NaLi3H4 (Pm-3m)
functional: PET-OMAD-S (machine-learned potential)
remark: doubtful
mean linear thermal expansion coefficient at 300 K: -6.608 10⁻⁶/K
mean Grüneisen parameter at 300 K: -0.243
heat capacity at constant pressure at 300 K: 134.24 J/(mol K)
entropy at 298.15 K: 122.72 J/(mol K)

Sc2GaAlC (P4/mmm)
functional: DFT (r2SCAN)
energy above hull: 43 meV/atom
cohesive energy: 5.04 eV/atom
states at Fermi level: 0.12 per eV per atom
unenhanced Sommerfeld coefficient: 1.40 mJ/(mol K²)
density: 4.12 g/cm³

Y3Al2Sn4 (C2/m)
functional: DFT (r2SCAN)
energy above hull: 51 meV/atom
cohesive energy: 4.19 eV/atom
states at Fermi level: 0.36 per eV per atom
unenhanced Sommerfeld coefficient: 7.65 mJ/(mol K²)
density: 5.76 g/cm³
formation energy with spin-orbit coupling: -0.570 eV/atom

silicon aluminum oxynitride glass (Al/(Si+Al) = 0.26, N/(N+O) = 0.37)
functional: r²SCAN+rVV10
remark: a learned potential made the glass
vibrational entropy at 300 K: 1.44 k_B per atom
zero-point energy: 104 meV/atom

MnCoAlSi (Pmmm)
functional: DFT (r2SCAN)
energy above hull: 105 meV/atom
cohesive energy: 4.40 eV/atom
states at Fermi level: 0.34 per eV per atom
unenhanced Sommerfeld coefficient: 3.20 mJ/(mol K²)
density: 6.31 g/cm³

La4Sn2Sb (I-42d)
functional: DFT (r2SCAN)
energy above hull: 2 meV/atom
cohesive energy: 4.61 eV/atom
states at Fermi level: 0.85 per eV per atom
unenhanced Sommerfeld coefficient: 13.93 mJ/(mol K²)
density: 6.44 g/cm³
formation energy with spin-orbit coupling: -1.069 eV/atom

TiV4W (F-43m), (001) biaxial strain, ε = -1%
functional: PBEsol+DMFT
electronic heat capacity coefficient γ: 32.532 mJ/(mol K²)

Mn5Al2B2 (Cmce)
functional: DFT (r2SCAN)
energy above hull: 108 meV/atom
cohesive energy: 4.22 eV/atom
states at Fermi level: 0.38 per eV per atom
unenhanced Sommerfeld coefficient: 8.01 mJ/(mol K²)
density: 5.67 g/cm³

Zr2RhPt9 (P4/mmm)
functional: DFT (r2SCAN)
energy above hull: 45 meV/atom
cohesive energy: 6.38 eV/atom
states at Fermi level: 0.73 per eV per atom
unenhanced Sommerfeld coefficient: 20.5 mJ/(mol K²)
density: 17.79 g/cm³
formation energy with spin-orbit coupling: -0.698 eV/atom

Ba2IrCu (R3m)
functional: r²SCAN+rVV10
energy above hull: 26 meV/atom
cohesive energy: 4.19 eV/atom
states at Fermi level: 0.35 per eV per atom
unenhanced Sommerfeld coefficient: 3.28 mJ/(mol K²)
density: 6.41 g/cm³
formation energy with spin-orbit coupling: -0.132 eV/atom

Ta4As5P3 (P1)
functional: DFT-PBEsol
mean linear thermal expansion coefficient at 300 K: 6.062 10⁻⁶/K
mean Grüneisen parameter at 300 K: 1.270
heat capacity at constant pressure at 300 K: 274.0 J/(mol K)
entropy at 298.15 K: 329.4 J/(mol K)

SrZnO2 (Pnma)
functional: r²SCAN, harmonic
ratio of the lowest phonon gap's upper edge to its lower (1 if there is no gap) by r2SCAN: 1
zero-point energy by r2SCAN: 50.1 meV per atom
vibrational entropy at 298 K by r2SCAN: 98.4 J/(mol K)

PdAu2 (R-3m)
functional: DFT (r2SCAN)
energy above hull: 48 meV/atom
cohesive energy: 3.70 eV/atom
states at Fermi level: 0.42 per eV per atom
unenhanced Sommerfeld coefficient: 2.94 mJ/(mol K²)
density: 16.63 g/cm³
formation energy with spin-orbit coupling: -0.062 eV/atom

Sn0.66Zn0.34Ox glass
functional: r²SCAN+rVV10
remark: a learned potential made the glass
vibrational entropy at 300 K: 2.48 k_B per atom
zero-point energy: 65.8 meV/atom

Sc6MnAs2 (P-62m)
functional: PBEsol+DMFT
electronic heat capacity coefficient γ: 11.709 mJ/(mol K²)

Zr2Zn2Sn (Cmmm)
functional: DFT (r2SCAN)
energy above hull: 53 meV/atom
cohesive energy: 3.95 eV/atom
states at Fermi level: 0.48 per eV per atom
unenhanced Sommerfeld coefficient: 5.65 mJ/(mol K²)
density: 7.62 g/cm³
formation energy with spin-orbit coupling: -0.435 eV/atom

Tl2Zr3OF12 (R-3m)
functional: DFT (r2SCAN)
isochoric heat capacity (50 K): 88 J/(mol K)
isochoric heat capacity (100 K): 191 J/(mol K)
isochoric heat capacity (200 K): 322 J/(mol K)
isochoric heat capacity (298 K): 380 J/(mol K)
isochoric heat capacity (600 K): 428 J/(mol K)
isochoric heat capacity (1000 K): 441 J/(mol K)

Cr5P4 (I4/m)
functional: DFT (r2SCAN)
energy above hull: 92 meV/atom
cohesive energy: 3.87 eV/atom
states at Fermi level: 0.52 per eV per atom
unenhanced Sommerfeld coefficient: 11.07 mJ/(mol K²)
density: 4.87 g/cm³

Sc4BiSe2 (Cmcm)
functional: DFT (r2SCAN)
energy above hull: 51 meV/atom
cohesive energy: 4.63 eV/atom
states at Fermi level: 0.55 per eV per atom
unenhanced Sommerfeld coefficient: 9.17 mJ/(mol K²)
density: 5.71 g/cm³
formation energy with spin-orbit coupling: -1.269 eV/atom

Co3PtSi8 (Pm-3m)
functional: PBEsol+DMFT
electronic heat capacity coefficient γ: 9.98 mJ/(mol K²)

Se0.3As0.29Sb0.22Te0.19 glass
functional: r²SCAN+rVV10
remark: a learned potential made the glass
vibrational entropy at 300 K: 5.39 k_B per atom
zero-point energy: 22.4 meV/atom

IrNiSe4 (C2/m), free-standing 2D crystal, 3-layer-thick film
functional: PBEsol+DMFT
electronic heat capacity coefficient γ: 8.052 mJ/(mol K²)

Ni2ZnSb (Fm-3m)
functional: PBEsol+DMFT
electronic heat capacity coefficient γ: 3.528 mJ/(mol K²)

SiSeS (I2_12_12_1)
functional: PET-OMAD-S (machine-learned potential)
mean linear thermal expansion coefficient at 300 K: 20.61 10⁻⁶/K
mean Grüneisen parameter at 300 K: 0.904
heat capacity at constant pressure at 300 K: 65.34 J/(mol K)
entropy at 298.15 K: 87.06 J/(mol K)